First-principles data

Calculations on diaspore-type HGaO2 with GGA-PBEsol yield a unit cell volume (Z = 4) of 130.0 Å³. Calculations on rhombohedral iron(III) oxide [R-3c, rhombohedral] with PET-OMat-S (machine-learned potential) yield a unit cell volume (hexagonal axes) of 318.7 Å³ and a number of formula units Z of 6. Calculations on HfTi3N4 [Pm-3m] with DFT-LDA yield a unit cell volume of 78.01 Å³ and a number of formula units Z of 1. With GGA-PBEsol, we obtain for orthorhombic Na2TlInI4 [Imma, orthorhombic] a unit cell volume (Z = 4) of 1176 Å³. Calculations on trigonal Sc2Sn2Ta2N3 [P-3m1, trigonal] with r2SCAN meta-GGA yield a unit cell volume of 138.6 Å³ and a number of atoms in the cell of 9. Calculations on orthorhombic Co2PaO4 [Imma, orthorhombic] with r2SCAN+U yield a unit cell volume (28 atoms) of 317.8 Å³. Calculations on tetragonal BaZn2Al2N4 [P4/m, tetragonal] with r2SCAN meta-GGA yield a unit cell volume (Z = 2) of 225.4 Å³. With r2SCAN+U, we obtain for monoclinic NaCoTiO4 [P21/m, monoclinic] a unit cell volume (Z = 2) of 160.3 Å³. Calculations on rhombohedral SrZrSb2 [R-3m, rhombohedral] with GGA-PBE yield a unit cell volume (hexagonal axes, 12 atoms) of 369.7 Å³. With GGA-PBEsol, we obtain for monoclinic Ca3LaInSnGe4 [Pm, monoclinic] a unit cell volume (Z = 1) of 240.7 Å³. With r2SCAN meta-GGA, we obtain for hexagonal SmMn6Ge6 [P6/mmm, hexagonal] a unit cell volume (13 atoms) of 192.4 Å³. With r2SCAN meta-GGA, we obtain for tetragonal Hf8Ti2FeSb5 [I422, tetragonal] a unit cell volume (Z = 2) of 646.7 Å³. With PBE+D3(BJ), we obtain for orthorhombic AlB7As8 [Imm2, orthorhombic] a unit cell volume (32 atoms) of 596.2 Å³ and a volume per atom of 18.63 Å³. With GGA-PBEsol, we obtain for Sn2HgZn2Te5 [R3m] a unit cell volume (hexagonal axes, Z = 3) of 1030 Å³ and a volume per atom of 34.35 Å³. With r2SCAN+rVV10, we obtain for tetragonal In4GeSb2Te [I-42m, tetragonal] a unit cell volume of 536.3 Å³ and a number of atoms in the cell of 16. Calculations on monoclinic Te6S3O20 [Pm, monoclinic] with r2SCAN+D4 yield a unit cell volume of 854.3 Å³ and a number of atoms in the cell of 58.